Simulation summary

1. LaAgBiSb in P4/nmm: r2SCAN+rVV10 density of states at the Fermi energy including spin-orbit interaction 0.19 per eV per atom
2. CoRh6Pt2 in C2/m: DFT-r2SCAN density of states at the Fermi energy including spin-orbit interaction 1.25 per eV per atom, cohesive energy per atom with spin-orbit coupling (SOC) 5.18 eV per atom
3. La4Sb3N2 in C2/m: r2SCAN+rVV10 density of states at the Fermi energy including spin-orbit interaction 0.51 per eV per atom
4. Ti6NbBi in Amm2: DFT-r2SCAN density of states at the Fermi energy including spin-orbit interaction 0.97 per eV per atom
5. ordered SrPt2Sn1.5Si0.5 in P-4m2: DFT-r2SCAN density of states at the Fermi energy including spin-orbit interaction 0.42 per eV per atom
6. HfPt7Si2 in I4/mmm: DFT-r2SCAN density of states at the Fermi energy including spin-orbit interaction 0.24 per eV per atom, cohesive energy per atom with spin-orbit coupling (SOC) 6.05 eV per atom
7. Y2Rh4Ge3Sb in P-4m2: DFT-r2SCAN density of states at the Fermi energy including spin-orbit interaction 0.40 per eV per atom
8. Mg4PtAu3 in P4/mmm: DFT-r2SCAN density of states at the Fermi energy including spin-orbit interaction 0.28 per eV per atom
9. Zr4AuGa3 in Pmm2: DFT-r2SCAN density of states at the Fermi energy including spin-orbit interaction 0.79 per eV per atom
10. Mg2HfZn6 in Immm: DFT-r2SCAN density of states at the Fermi energy including spin-orbit interaction 0.33 per eV per atom, cohesive energy per atom with spin-orbit coupling (SOC) 2.13 eV per atom
11. La2Pt6GaB in I4mm: DFT-r2SCAN density of states at the Fermi energy including spin-orbit interaction 0.16 per eV per atom
12. Ni12Sn3As in P4/mmm: DFT-r2SCAN density of states at the Fermi energy including spin-orbit interaction 0.34 per eV per atom
13. ordered HgTe0.8S0.2 in R3m: r2SCAN+rVV10 density of states at the Fermi energy including spin-orbit interaction 0.016 per eV per atom
14. Li2CdPb in F-43m: DFT-r2SCAN density of states at the Fermi energy including spin-orbit interaction 0.11 per eV per atom
15. LaScHfIr2 in I-4m2: DFT-r2SCAN density of states at the Fermi energy including spin-orbit interaction 0.64 per eV per atom, cohesive energy per atom with spin-orbit coupling (SOC) 6.22 eV per atom
16. Sr2Pd6BiP in Pmmn: DFT-r2SCAN density of states at the Fermi energy including spin-orbit interaction 0.28 per eV per atom
17. Zr5P2Te4 in R-3m: r2SCAN+rVV10 density of states at the Fermi energy including spin-orbit interaction 0.27 per eV per atom
18. ordered CaAu2In0.5Ga1.5 in P-4m2: DFT-r2SCAN density of states at the Fermi energy including spin-orbit interaction 0.40 per eV per atom
19. ε-AuSn2: DFT-r2SCAN density of states at the Fermi energy including spin-orbit interaction 0.31 per eV per atom
20. YPd5Au2 in Pbam: DFT-r2SCAN density of states at the Fermi energy including spin-orbit interaction 0.29 per eV per atom
21. La2Pt9In in Cmmm: DFT-r2SCAN density of states at the Fermi energy including spin-orbit interaction 0.54 per eV per atom
22. NiRu2Ir6 in C2/m: DFT-r2SCAN density of states at the Fermi energy including spin-orbit interaction 0.90 per eV per atom, cohesive energy per atom with spin-orbit coupling (SOC) 6.14 eV per atom
23. Hf2WPd in P4/mmm: DFT-r2SCAN density of states at the Fermi energy including spin-orbit interaction 0.63 per eV per atom
24. NiPdIO6 in P42nm: DFT-r2SCAN density of states at the Fermi energy including spin-orbit interaction 0.25 per eV per atom
25. PtZn4 in I4/m: DFT-r2SCAN density of states at the Fermi energy including spin-orbit interaction 0.22 per eV per atom, cohesive energy per atom with spin-orbit coupling (SOC) 2.54 eV per atom
26. Ti4AuZn5 in C2/m: DFT-r2SCAN density of states at the Fermi energy including spin-orbit interaction 0.59 per eV per atom
27. Li3Ce3PuS8 in R-3m: DFT-r2SCAN density of states at the Fermi energy including spin-orbit interaction 0.86 per eV per atom
28. LaPd2SnSb in P4/nmm: DFT-r2SCAN density of states at the Fermi energy including spin-orbit interaction 0.37 per eV per atom
29. In6Te7 in P21/m: r2SCAN+rVV10 density of states at the Fermi energy including spin-orbit interaction 0.04 per eV per atom
30. Y4SbPSe2 in P2/m: r2SCAN+rVV10 density of states at the Fermi energy including spin-orbit interaction 0.37 per eV per atom
31. LaPd2Sb2 in P4/nmm: DFT-r2SCAN density of states at the Fermi energy including spin-orbit interaction 0.35 per eV per atom
32. ScAg2Sn in P4/mmm: DFT-r2SCAN density of states at the Fermi energy including spin-orbit interaction 0.48 per eV per atom